When amorphous Y50Zr50 oxide is calculated with r2SCAN+rVV10 (remark: a learned potential made the glass; this method failed its lab check; its conductivities tend to be low), the thermal conductivity at 100 K from Allen-Feldman theory is 0.500 W/mK, the thermal conductivity at 150 K from Allen-Feldman theory is 0.698 W/mK, the thermal conductivity at 200 K from Allen-Feldman theory is 0.832 W/mK, the thermal conductivity at 250 K from Allen-Feldman theory is 0.923 W/mK, the thermal conductivity at 400 K from Allen-Feldman theory is 1.06 W/mK and the thermal conductivity at 500 K from Allen-Feldman theory is 1.10 W/mK.

When Si0.75Al0.25OxNy glass (N/(N+O) = 0.73) is calculated with r2SCAN+rVV10 (remark: a learned potential made the glass; this method failed its lab check; its conductivities tend to be low), the thermal conductivity at 600 K from Allen-Feldman theory is 1.67 W/mK.

We ran r2SCAN+rVV10 on Hf0.8Y0.11Mg0.09O1.855 glass (remark: a learned potential made the glass; this method failed its lab check; its conductivities tend to be low) and found that its thermal conductivity at 100 K from Allen-Feldman theory is 0.412 W/mK, its thermal conductivity at 150 K from Allen-Feldman theory is 0.567 W/mK, its thermal conductivity at 200 K from Allen-Feldman theory is 0.684 W/mK, its thermal conductivity at 250 K from Allen-Feldman theory is 0.768 W/mK, its thermal conductivity at 400 K from Allen-Feldman theory is 0.903 W/mK and its thermal conductivity at 500 K from Allen-Feldman theory is 0.944 W/mK.

When HfO2-La2O3-ZrO2 glass (23.5 mol% La2O3 and 11.1 mol% ZrO2, balance HfO2) is calculated with r2SCAN+rVV10 (remark: a learned potential made the glass; this method failed its lab check; its conductivities tend to be low), the thermal conductivity at 100 K from Allen-Feldman theory is 0.413 W/mK, the thermal conductivity at 150 K from Allen-Feldman theory is 0.557 W/mK, the thermal conductivity at 200 K from Allen-Feldman theory is 0.661 W/mK, the thermal conductivity at 250 K from Allen-Feldman theory is 0.733 W/mK, the thermal conductivity at 400 K from Allen-Feldman theory is 0.844 W/mK and the thermal conductivity at 500 K from Allen-Feldman theory is 0.877 W/mK.

We ran r2SCAN+rVV10 on Al2O3-SrO-TiO2 glass (33.3 mol% Al2O3 and 24 mol% TiO2, balance SrO) (remark: a learned potential made the glass; this method failed its lab check; its conductivities tend to be low) and found that its thermal conductivity at 600 K from Allen-Feldman theory is 0.974 W/mK.

When Zr0.67Si0.33O2 glass is calculated with r2SCAN+rVV10 (remark: a learned potential made the glass; this method failed its lab check; its conductivities tend to be low), the thermal conductivity at 600 K from Allen-Feldman theory is 1.00 W/mK.

When Al0.78La0.22O1.5 glass is calculated with r2SCAN+rVV10 (remark: a learned potential made the glass; this method failed its lab check; its conductivities tend to be low), the thermal conductivity at 600 K from Allen-Feldman theory is 1.24 W/mK.

When amorphous Hf70Ga30 oxide is calculated with r2SCAN+rVV10 (remark: a learned potential made the glass; this method failed its lab check; its conductivities tend to be low), the thermal conductivity at 100 K from Allen-Feldman theory is 0.401 W/mK, the thermal conductivity at 150 K from Allen-Feldman theory is 0.550 W/mK, the thermal conductivity at 200 K from Allen-Feldman theory is 0.661 W/mK, the thermal conductivity at 250 K from Allen-Feldman theory is 0.742 W/mK, the thermal conductivity at 400 K from Allen-Feldman theory is 0.876 W/mK and the thermal conductivity at 500 K from Allen-Feldman theory is 0.917 W/mK.

When HfO2-SiO2-Al2O3 glass (40.2 mol% SiO2 and 5.8 mol% Al2O3, balance HfO2) is calculated with r2SCAN+rVV10 (remark: a learned potential made the glass; this method failed its lab check; its conductivities tend to be low), the thermal conductivity at 600 K from Allen-Feldman theory is 0.816 W/mK.

We ran r2SCAN+rVV10 on HfO2-SiO2-BaO-TiO2 glass (24 mol% SiO2, 15 mol% BaO and 11 mol% TiO2, balance HfO2) (remark: a learned potential made the glass; this method failed its lab check; its conductivities tend to be low) and found that its thermal conductivity at 600 K from Allen-Feldman theory is 0.712 W/mK.

When Si0.65Al0.35OxNy glass (N/(N+O) = 0.22) is calculated with r2SCAN+rVV10 (remark: a learned potential made the glass; this method failed its lab check; its conductivities tend to be low), the thermal conductivity at 100 K from Allen-Feldman theory is 0.473 W/mK, the thermal conductivity at 150 K from Allen-Feldman theory is 0.712 W/mK, the thermal conductivity at 200 K from Allen-Feldman theory is 0.888 W/mK, the thermal conductivity at 250 K from Allen-Feldman theory is 1.02 W/mK, the thermal conductivity at 400 K from Allen-Feldman theory is 1.24 W/mK and the thermal conductivity at 500 K from Allen-Feldman theory is 1.32 W/mK.

When In0.55Zn0.24Sn0.21O1.485 glass is calculated with r2SCAN+rVV10 (remark: a learned potential made the glass; this method failed its lab check; its conductivities tend to be low), the thermal conductivity at 100 K from Allen-Feldman theory is 0.445 W/mK, the thermal conductivity at 150 K from Allen-Feldman theory is 0.581 W/mK, the thermal conductivity at 200 K from Allen-Feldman theory is 0.675 W/mK, the thermal conductivity at 250 K from Allen-Feldman theory is 0.738 W/mK, the thermal conductivity at 400 K from Allen-Feldman theory is 0.835 W/mK and the thermal conductivity at 500 K from Allen-Feldman theory is 0.863 W/mK.